Simulation summary

We ran DFT (PBE) on AlGaN2 in R-3m and found that its unit-cell volume (hexagonal axes, 12 atoms) is 109.1 Å³.